1. CuHg₂AlS₄ (I-4), gold dopant on a mercury site (Au_Hg) (site 2 of 2), 1 out of 10: r²SCAN a-axis length 5.648 Å, c-axis length 10.87 Å, average distance from the dopant site to its 4 nearest neighbors 2.503 Å, volume change per atom -0.656 %